DFT results

## BaLa$_5$Cr$_5$TiO$_{18}$ (#143)
r2SCAN+U results
energy of formation: -3.2 eV per atom

## paraelectric LiNbO$_3$, free holes
HSE06 + spin-orbit coupling results
Seebeck coefficient at 300 K (doping 1e+18 per cm³): 733 μV/K
Seebeck coefficient at 300 K (doping 1e+19 per cm³): 535 μV/K
Seebeck coefficient at 300 K (doping 1e+20 per cm³): 338 μV/K
Seebeck coefficient at 300 K (doping 1e+21 per cm³): 156 μV/K

## Zr3TaO (Pm-3m), (110) surface
r²SCAN results
work function: 3.1 eV

## Ga$_3$SiCN$_3$ (#6), Cr substituting for Ga (Cr$_{Ga}$)
r2SCAN, against HSE06's band edges results
defect's donor level, below the conduction-band bottom: 1.85 eV
defect's acceptor level, above the valence-band top: 3.03 eV
defect's deepest level, from the nearer band edge: 1.85 eV

## Bi$_3$SbTe$_6$ (#166), T/K = 300
r2SCAN+rVV10 results
median speed (heat carriers along the best direction): 1.1 km/s
median lifetime (heat carriers along the best direction): 21 ps

## CdIn$_2$I$_2$Br$_2$ (#12)
r2SCAN+rVV10 results
hole density of states mass: 1.7 m_e
effective density of valence states at 300 K: 5.3e+19 per cm³
distance to the next valence band: 0.15 eV

## Ti(0001) on YB2(10−11) (aluminium diboride structure)
r2SCAN+rVV10 results
remark: this method failed its lab check
work of separation: 3.59 J/m²
work of adhesion (at most twice the metal's surface energy): 3.59 J/m²
contact angle: 61 degrees

## SrCa$_2$P$_2$ (#164), missing P atom (v$_{P}$)
r2SCAN+rVV10 with HSE06 band edges results
remark: further charges may be stable
transition level above valence band (+2/+1): 0.95 eV
transition level below conduction band (+2/+1): 1.37 eV

## AuICl$_4$ (#15)
r2SCAN+rVV10 results
volume: 31 Å³ per atom

## CuMg$_2$Co$_3$O$_8$ (#160)
r2SCAN+U results
magnetisation: 0.17 T

## TiIrZn (#62)
r²SCAN results
energy of formation: -0.6 eV per atom

## GeF2 (P212121), (101) surface, ending in Ge over F
r2SCAN+rVV10 results
outer atoms move out from slab middle (Ge): -0.05 Å

## SrSiO3 (Pna21)
r²SCAN results
electron mass (along a): 0.51 m_e
electron mass (along c): 0.52 m_e
electron mass (along b): 0.53 m_e

## MgHfRhIr (#216)
r²SCAN results
states at the Fermi level: 0.14 per eV per atom

## ordered Cd$_{0.75}$Zn$_{0.25}$Te (#121)
r2SCAN+rVV10 results
bulk modulus: 45 GPa

## La$_4$SnPTe$_2$ (#10)
AM05+U results
density of states within about 0.2 eV of the Fermi level: 0.380 states/eV per atom

## Mo$_2$Re (#164)
r2SCAN+rVV10 results
volume: 15 Å³ per atom

## Ti3Ir2Zn2 (Cmmm)
r²SCAN results
elastic constant (C44): 9.1 GPa
elastic constant (C55): 87.5 GPa
elastic constant (C66): 83.3 GPa

## BaRhO$_3$ (#194)
r²SCAN results
unscreened plasma energy of free electrons: 2.32 eV
least unscreened plasma energy over polarisations: 0.71 eV
lowest plasmon: 1.48 eV
width of clear window above plasmon: 1.66 eV
sunlight absorbed by an opaque piece: 76 %
daylight through a 10 nm film: 83 %

## ZnC$_2$O$_4$N$_4$H$_6$ (#7)
r2SCAN+rVV10 results
electrons per atom (filled shells, Zn 3d): 10
band centre from the valence band top (filled shells, Zn 3d): -4.37 eV
electrons per atom (filled shells, C 2p): 1.5
band centre from the valence band top (filled shells, C 2p): -6.08 eV
electrons per atom (filled shells, O 2p): 4.8
band centre from the valence band top (filled shells, O 2p): -3.26 eV

## Pb2VO4 (I4/mmm), on the lattice of Ba2VO4
HSE06 results
net moment: 0.1 μB per atom

## YNiSb (F-43m)
rVV10 results
energy of formation: -0.8 eV per atom

## amorphous As34In9Se57
r2SCAN+rVV10 results
remark: a learned potential made the glass
mean Born charge (As): 1.58 e
mean Born charge (In): 2.96 e
mean Born charge (Se): -1.42 e

## Cs$_4$AmO$_5$ (#79)
r²SCAN results
electrons per atom (filled shells, O 2p): 4.8
band centre from the valence band top (filled shells, O 2p): -2.12 eV